r²SCAN predicts that ScZrRuPd (space group F-43m) has a Sc 3d orbital occupancy per atom of 1.7, an E$_{F}$-referenced center of mass of the occupied Sc 3d partial DOS of -2.54 eV, a Zr 4d orbital occupancy per atom of 2.9, an E$_{F}$-referenced center of mass of the occupied Zr 4d partial DOS of -2.78 eV, a Ru 4d orbital occupancy per atom of 7.5 and an E$_{F}$-referenced center of mass of the occupied Ru 4d partial DOS of -2.39 eV.

r²SCAN predicts that Ba$_{6}$Sr$_{12}$Ca (space group R$\bar{3}$, No. 148) has a Ba 5p orbital occupancy per atom of 6.0 and an E$_{F}$-referenced center of mass of the occupied Ba 5p partial DOS of -14.62 eV.

r²SCAN+rVV10 predicts that K$_{2}$BaInAs$_{2}$ (space group Pmc2$_{1}$, No. 26) has a K 3p orbital occupancy per atom of 6.0, an E$_{F}$-referenced center of mass of the occupied K 3p partial DOS of -15.66 eV, a Ba 5p orbital occupancy per atom of 6.0, an E$_{F}$-referenced center of mass of the occupied Ba 5p partial DOS of -13.77 eV, an In 5s orbital occupancy per atom of 1.3 and an E$_{F}$-referenced center of mass of the occupied In 5s partial DOS of -5.65 eV.

r²SCAN+rVV10 predicts that C$_{4}$H$_{2}$CoN$_{2}$O$_{5}$S (space group P2$_{1}$, No. 4) has a N 2p orbital occupancy per atom of 3.4, a barycentre of the filled part of the N 2p band referenced to the valence band edge E$_{v}$ of -5.55 eV, a H 1s orbital occupancy per atom of 0.4, a barycentre of the filled part of the H 1s band referenced to the valence band edge E$_{v}$ of -8.60 eV, a S 3p orbital occupancy per atom of 2.9 and a barycentre of the filled part of the S 3p band referenced to the valence band edge E$_{v}$ of -4.88 eV.